HSEsol gives Cs₄RbBr₅ (#123) a net magnetic moment per formula unit of 0.00 μB.
r2SCAN meta-GGA predicts that AmZr7O16 (P1) has a net magnetic moment per formula unit of 5.00 μB.